Calculated properties

orthorhombic Mn<sub>4</sub>As<sub>3</sub>P [Pmm2] | r2SCAN | Drude plasma frequency 4.94 eV | r.m.s. Fermi speed 6.22 ×10⁵ m/s | λ × ρ<sub>0</sub> 13.3 ×10⁻¹⁶ Ω m² | minimum plasma frequency 4.70 eV | maximum plasma frequency 5.28 eV | product of bulk resistivity and mean free path (ρ<sub>0λ</sub>) along the optimal axis 11.5 ×10⁻¹⁶ Ω m²